Computed values

Formula & Space group & Method & Result \\
\hline
Pt3GeBi5 & P31m & r²SCAN+rVV10 & cell volume V (Z = 1) 222.3 Å³ \\
LaYAl2O6 & R32 & DFT (PBE) & volume of the unit cell (hexagonal axes) 325.7 Å³; number of atoms in the cell 30; volume per atom 10.86 Å³ \\
Hf2TiC2N & P3m1 & PET-MAD-S 1.6 (machine-learned potential) & unit cell volume (6 atoms) 68.95 Å³; volume per atom 11.49 Å³ \\
Hf$_3$FeCo$_2$ & P4/mmm, no. 123 & PET-OMat-S (machine-learned potential) & cell volume 93.88 Å³; number of formula units Z 1 \\
Sr4Mg4Si3Ge & Pm & DFT-LDA & unit cell volume 287.7 Å³; number of formula units Z 1 \\
C$_7$H$_{11}$Cl$_3$O & P-1, no. 2 & r²SCAN+rVV10 & volume of the conventional unit cell (44 atoms) 466.0 Å³; volume per atom 10.59 Å³ \\
ScBi & P6$_3$/mmc, no. 194 & r²SCAN+rVV10 & cell volume V 109.1 Å³; number of formula units Z 2; volume per atom 27.28 Å³ \\
CoNi$_2$Fe & I-4m2, no. 119 & EAM (force field) & cell volume V 89.13 Å³; number of atoms in the cell 8 \\
Au$_2$SnSTe$_2$ & P3m1, no. 156 & optB88-vdW & volume of the unit cell (Z = 1) 147.0 Å³ \\
Rb$_2$TlSn$_3$F$_9$ & Amm2, no. 38 & DFT (PBEsol) & volume of the unit cell 653.1 Å³; number of atoms in the cell 30 \\
BaMg2Au3 & P4/mmm & PET-OMat-S (machine-learned potential) & conventional cell volume 134.1 Å³; number of formula units Z 1 \\
Sn$_2$GeSiO$_8$ & C2/m, no. 12 & AM05 & volume of the conventional unit cell 250.3 Å³; number of formula units Z 2 \\
Pt$_5$Ni & Amm2, no. 38 & optPBE-vdW & cell volume V (12 atoms) 183.7 Å³; volume per atom 15.31 Å³ \\
In$_5$As$_4$Sb & I-4m2, no. 119 & PET-OMAD-S+D3(BJ) (machine-learned potential) & conventional cell volume 570.4 Å³; number of formula units Z 2 \\
CaHfS$_3$ & R-3, no. 148 & MACE-MPA-0 (machine-learned potential) & cell volume V (hexagonal axes) 717.0 Å³; number of formula units Z 6 \\
Sc$_2$ZnPd & Fm-3m, no. 225 & r2SCAN meta-GGA & unit cell volume 290.9 Å³; number of atoms in the cell 16 \\